Simulation summary

* monoclinic (HF)2(NOF3) in Pm, no. 6: optB86b-vdW net moment per formula unit 0.00 μB
* monoclinic Cu7S3Cl4 in Cm, no. 8: DFT (r2SCAN) net moment per formula unit 0.00 μB
* monoclinic CdMn2ZnSe4 in Pm, no. 6: hybrid DFT (HSE06) (remark: not the ground state) net moment per formula unit 10.0 μB
* tetragonal CaGa5Si3 in P4/nmm, no. 129: DFT (r2SCAN) net moment per formula unit 0.00 μB
* orthorhombic Mn2GeO6 in Pmma, no. 51: DFT (r2SCAN) net moment per formula unit 0.00 μB
* monoclinic ScVN2Cl2 in P21/m, no. 11: DFT (PBE) net moment per formula unit 0.00 μB
* half-Heusler TiFeSb: DFT (r2SCAN) net moment per formula unit 0.98 μB
* hexagonal LaPd3Ga2 in P6/mmm, no. 191: DFT (r2SCAN) net moment per formula unit 0.00 μB
* cubic Mn2Ir in Fd-3m, no. 227: hybrid DFT (HSE06) (remark: another spin order may be lower) net moment per formula unit 3.28 μB
* CoPt3Mn4 in C2/m: HSEsol (remark: not the ground state) net moment per formula unit 19.72 μB
* trigonal Ge2ReO6 in P-31m, no. 162: DFT (r2SCAN) net moment per formula unit 0.00 μB
* MnFe2SiGe in Pmm2: DFT (r2SCAN) (remark: another spin order may be lower) net moment per formula unit 7.41 μB
* trigonal TiVTe2 in P-3m1, no. 164: r2SCAN+rVV10 net moment per formula unit 0.00 μB
* rhombohedral Na4Sc3VSe8 in R-3m, no. 166: DFT (r2SCAN) net moment per formula unit 0.00 μB
* hexagonal Ti6VSiC4 in P-6m2, no. 187: WC (remark: doubtful: the run may have ended in a false, metastable or unconverged electronic or spin state) net moment per formula unit 0.01 μB
* chalcopyrite AgGaSe2: DFT (r2SCAN) net moment per formula unit 0.00 μB
* rhombohedral AgCrSe2 in R-3m, no. 166: DFT-LDA (remark: other calculations of this phase find no net moment) net moment per formula unit 3.00 μB
* tetragonal Ag2CuAsS4 in I-4, no. 82: r2SCAN+rVV10 net moment per formula unit 0.00 μB
* ThFeAl in I41md: DFT (r2SCAN) net moment per formula unit 0.00 μB
* orthorhombic IrCo5Pt2 in Amm2, no. 38: HSE12 (remark: another spin order may be lower) net moment per formula unit 12.32 μB
* Pd3Be5 in P4/mmm: DFT (r2SCAN) net moment per formula unit 0.00 μB
* rhombohedral Ti3TaC2 in R-3m, no. 166: DFT (r2SCAN) net moment per formula unit 0.00 μB
* half-Heusler ScRhTe: r2SCANh net moment per formula unit 0.00 μB
* cubic Co3PtMn4 in Im-3m, no. 229: optB88-vdW (remark: another spin order may be lower) net moment per formula unit 17.11 μB